Simulation summary

| formula | space group | case | method | result |
|---|---|---|---|---|
| PtSe8SnZr2 | P3m1, no. 156 | (0001) plane strained biaxially by +1% | BEEF-vdW | energy relative to the unstrained cell 2.006 meV/atom; mean in-plane stress, positive in tension 1.165 GPa |
| CsN2V | Fd-3m, no. 227 | -0.5% strain applied along the [110] axis | PET-OMat-S+D3(BJ) (machine-learned potential) | energy relative to the unstrained cell 0.140 meV/atom; uniaxial stress, positive in tension -0.552 GPa |